| Formula | Symmetry | Method | Remark | Result | expt. |
|---|---|---|---|---|---|
| monoclinic Na3Ca2UTe6 | C2/m | r2SCAN+rVV10 | - | distance to the convex hull 0.0 meV/atom; cohesive energy 3.75 eV/atom; theoretical density 5.04 g cm⁻³; ΔEf with SOC -1.354 eV/atom | - |
| monoclinic molybdenum oxytrifluoride | Cm | r2SCAN+U+rVV10 | - | distance to the convex hull 2 meV/atom; theoretical density 4.52 g cm⁻³ | - |
| monoclinic RbTlHfS3 | P21/m | r2SCAN+rVV10 | - | distance to the convex hull 4 meV/atom; cohesive energy 4.63 eV/atom; theoretical density 6.04 g cm⁻³; ΔEf with SOC -1.426 eV/atom | - |
| rhombohedral Fr2NaGaF6 | R-3m | DFT-r2SCAN | - | distance to the convex hull 0.0 meV/atom; theoretical density 6.14 g cm⁻³; ΔEf with SOC -3.030 eV/atom | - |
| RbKGe2Br6 | C2/c | r2SCAN+rVV10 | - | distance to the convex hull 50 meV/atom; cohesive energy 3.00 eV/atom; theoretical density 3.30 g cm⁻³ | - |
| tetragonal MgCrSi4O10 | P4/ncc | r2SCAN+U | - | distance to the convex hull 55 meV/atom; theoretical density 3.00 g cm⁻³ | - |
| monoclinic CsSrHgI5 | C2/c | r2SCAN+rVV10 | - | distance to the convex hull 52 meV/atom; cohesive energy 2.61 eV/atom; theoretical density 4.57 g cm⁻³; ΔEf with SOC -1.262 eV/atom | - |
| rhombohedral Na2InPuI6 | R3 | r2SCAN+rVV10 | - | distance to the convex hull 37 meV/atom; cohesive energy 2.96 eV/atom; theoretical density 4.77 g cm⁻³; ΔEf with SOC -1.196 eV/atom | - |
| monoclinic Hg3O2Cl2 | P21/c | DFT-r2SCAN | - | distance to the convex hull 9 meV/atom; cohesive energy 1.96 eV/atom; theoretical density 8.43 g cm⁻³; ΔEf with SOC -0.573 eV/atom | density = 8.53 g/cm³ (monoclinic, black form) |
| triclinic BaMg2(BO3)2 | P-1 | DFT-r2SCAN | - | distance to the convex hull 71 meV/atom; cohesive energy 6.05 eV/atom; theoretical density 3.35 g cm⁻³ | - |
| monoclinic CsHoGeSe3 | P21/m | r2SCAN+rVV10 | 4f levels left out | distance to the convex hull 19 meV/atom; theoretical density 5.28 g cm⁻³ | - |
| orthorhombic KSr2USe5 | Immm | r2SCAN+rVV10 | - | distance to the convex hull 115 meV/atom; cohesive energy 4.46 eV/atom; theoretical density 4.72 g cm⁻³; ΔEf with SOC -1.770 eV/atom | - |
| orthorhombic copper(II) fluoride | Pbca | DFT-r2SCAN | - | distance to the convex hull 13 meV/atom; cohesive energy 3.70 eV/atom; theoretical density 5.12 g cm⁻³ | CuF2 (P21/c): cohesive energy = 3.55 eV per atom (heats of formation), density = 4.85 g/cm³ |
| monoclinic CuMgV2O7 | P2/c | r2SCAN+U | - | distance to the convex hull 10 meV/atom; theoretical density 3.68 g cm⁻³ | - |
| monoclinic NaSr2AcTe4 | P2/m | r2SCAN+rVV10 | - | distance to the convex hull 19 meV/atom; cohesive energy 4.19 eV/atom; theoretical density 5.29 g cm⁻³; ΔEf with SOC -1.819 eV/atom | - |
| monoclinic CsK2HgF6 | P21/c | DFT-r2SCAN | - | distance to the convex hull 31 meV/atom; cohesive energy 3.13 eV/atom; theoretical density 4.31 g cm⁻³; ΔEf with SOC -2.323 eV/atom | - |
| Ba2Lu(BO3)2Cl | P21/m | DFT-r2SCAN | - | distance to the convex hull 0.0 meV/atom; cohesive energy 6.44 eV/atom; theoretical density 5.33 g cm⁻³ | - |
| rhombohedral Li3TeS3Br | R3m | DFT-r2SCAN | - | distance to the convex hull 31 meV/atom; cohesive energy 3.15 eV/atom; theoretical density 2.83 g cm⁻³; ΔEf with SOC -0.998 eV/atom | - |
| cubic Rb4SrPu3O12 | Im-3m | DFT-r2SCAN | - | distance to the convex hull 0.0 meV/atom; cohesive energy 5.07 eV/atom; theoretical density 6.86 g cm⁻³; ΔEf with SOC -2.704 eV/atom | - |
| triclinic Li2Fe2Si4O11 | P-1 | r2SCAN+U | - | distance to the convex hull 5 meV/atom; theoretical density 3.28 g cm⁻³ | - |
| orthorhombic SrHBr3 | Pna21 | r2SCAN+rVV10 | - | distance to the convex hull 28 meV/atom; cohesive energy 3.28 eV/atom; theoretical density 3.95 g cm⁻³ | - |
| monoclinic TlMgPS4 | P21/m | DFT-r2SCAN | - | distance to the convex hull 32 meV/atom; cohesive energy 3.47 eV/atom; theoretical density 3.94 g cm⁻³; ΔEf with SOC -0.735 eV/atom | - |
| triclinic lutetium pyrogermanate | P-1 | DFT-r2SCAN | - | distance to the convex hull 52 meV/atom; cohesive energy 6.08 eV/atom; theoretical density 7.51 g cm⁻³ | - |
| monoclinic Zn2Ge2AsP3 | C2 | DFT-r2SCAN | - | distance to the convex hull 4 meV/atom; cohesive energy 3.24 eV/atom; theoretical density 4.49 g cm⁻³ | - |